DFT results

r2SCAN gives Co4Be17Al3 (P-43m) (spin-orbit: if heavy) a phonon-limited resistivity at 300 K along the best direction in r2SCAN, with any correction for spin-orbit coupling of 19.64 μΩ cm, a ratio of the highest to the lowest resistivity by direction in r2SCAN, with any correction for spin-orbit coupling of 1.00, a phonon-limited resistivity at 77 K by Ziman's formula in r2SCAN, with any correction for spin-orbit coupling of 0.75 μΩ cm, a rise of the phonon-limited resistivity with temperature at 300 K of 0.531 % per K, a Drude lifetime of the electrons at 300 K in r2SCAN, with any correction for spin-orbit coupling of 29.7 fs and a plasma energy in r2SCAN, with any correction for spin-orbit coupling of 2.90 eV.
r2SCAN predicts that Ga4LaCa2 (Immm, No. 71) has a phonon-limited resistivity at 300 K along the best direction in r2SCAN, with any correction for spin-orbit coupling of 37.60 μΩ cm.
r2SCAN gives CrB-type niobium monoboride a phonon-limited resistivity at 300 K along the best direction in r2SCAN, with any correction for spin-orbit coupling of 8.37 μΩ cm.
r2SCAN gives AlZn5Nb2 (P4/mmm, No. 123) (spin-orbit: if heavy) a phonon-limited resistivity at 300 K along the best direction in r2SCAN, with any correction for spin-orbit coupling of 9.42 μΩ cm, a ratio of the highest to the lowest resistivity by direction in r2SCAN, with any correction for spin-orbit coupling of 1.10, a phonon-limited resistivity at 77 K by Ziman's formula of 1.16 μΩ cm, a rise of the phonon-limited resistivity with temperature at 300 K in r2SCAN, with any correction for spin-orbit coupling of 0.379 % per K, a Drude lifetime of the electrons at 300 K in r2SCAN, with any correction for spin-orbit coupling of 23.5 fs and a plasma energy in r2SCAN, with any correction for spin-orbit coupling of 4.63 eV.